Simulation summary

KCu2OsBr8 (P-1) was studied in r2SCAN+rVV10, where its effective mass of electrons equals 1.90 m_0.

La2O2(SO4) (C2/c) was studied in r2SCAN, where its effective mass of electrons equals 2.00 m_0.

Within r2SCAN+U, Sr3PbNiO6 (R-3c) is found to have an effective mass of electrons of 0.43 m_0.

Within r2SCAN, Ba3CaLa2Cu6O13 (Cm) is found to have an effective mass of electrons of 1.20 m_0.

Within r2SCAN+rVV10, Tl2HgSnBr4 (C2/m) is found to have an effective mass of electrons of 0.33 m_0.

Within PBEsol, Cu2HgSiSeS3 (Cm) is found to have an effective mass of electrons of 0.10 m_0.

Within r2SCAN+U, Eu2NbVO6 (P21/c) is found to have an effective mass of electrons of 11.00 m_0.

BaAlSiN3 (P21) was studied in r2SCAN, where its effective mass of electrons equals 0.54 m_0.